Calculated properties

Calculations on the potassium magnesium palladium fluoride K2MgPd3F12 (space group C2/m, monoclinic) with r²SCAN yield a cell volume V (36 atoms) of 600.5 Å³ and a volume per atom of 16.68 Å³.
With GGA-PBEsol, we obtain for the aluminum indium arsenide Al2InAs3 (space group Cmc21, orthorhombic) a unit cell volume (24 atoms) of 587.5 Å³ and a volume per atom of 24.48 Å³.